Simulation summary

According to r2SCAN+rVV10, GeSe<sub>2</sub> (Fdd2) has a vibrational free energy (50 K) of 28 meV/atom, a vibrational free energy (100 K) of 22 meV/atom, a vibrational free energy (200 K) of -2 meV/atom, a vibrational free energy (298 K) of -37 meV/atom, a vibrational free energy (600 K) of -188 meV/atom and a vibrational free energy (1000 K) of -446 meV/atom.
At the HSE06 hybrid DFT level, diffusion of the Y<sub>In</sub>-V<sub>In</sub> complex in InP (indium phosphide) (F-43m) (zinc-blende, 3- charge state) shows a migration barrier (in all three dimensions) of 1.83 eV and a top of the highest hop in which the guest moves of 0.39 eV.
At the r2SCAN + spin-orbit coupling level, FrLiZnTe2 (I-4m2) shows a valence split off energy of 0.92 eV, a valence spin splitting of 0.00 meV, a valence spin splitting coefficient α of 0.06 eV Å, a conduction spin splitting of 1 meV and a conduction spin splitting coefficient α of 0.18 eV Å.
At the r2SCAN+rVV10 level, a film of CaSe(100) on LiI(100) shows a work of separation of 0.69 J/m², a shortest distance across of 2.66 Å and an interface dipole of -0.86 eV.